Calculated properties

[r2SCAN meta-GGA] diamond cubic Si, Al substitutional adjacent to an Al substitutional: acceptor ionization energy (0/-1) = 0.24 eV, transition level ε(-1/-2) measured from the VBM = 0.83 eV
[r2SCAN meta-GGA] Hf2ZrNiPd3As4 (Pm): occupation n_4d per Pd atom = 9.2, barycentre of the filled part of the Pd 4d band referenced to the Fermi energy = -3.71 eV, occupation n_4s per As atom = 1.5, barycentre of the filled part of the As 4s band referenced to the Fermi energy = -12.12 eV, occupation n_4p per As atom = 3.7, barycentre of the filled part of the As 4p band referenced to the Fermi energy = -4.22 eV
[r2SCAN meta-GGA] Hf6NiSn2(10-10) slab (P-62m), no spin: surface formation energy = 1.83 J/m^2
[r²SCAN+rVV10] K2SeBr2Cl4 (I4/mmm): effective mass of electrons = 0.45 m_0
[DFT-LDA] Li2InGaSe4 (I-42m): lowest q = 0 optical phonon frequency ν_opt (minus sign if imaginary) = 49.97 cm-1
[r²SCAN+rVV10] full-Heusler Co2MnAl (110)/cubic AlP (110) stack (remark: this method failed a lab check: work of separation): work of separation = 2.66 J/m^2
[GGA-PBEsol] GeSe2 (I-42d), Si substituting for Ge, 1 in 16: substitution energy E_sub = -0.58 eV
[GGA-PBEsol] Cs2K2TiTe4 (C222) (remark: doubtful): effective mass of electrons = 5.01 m_0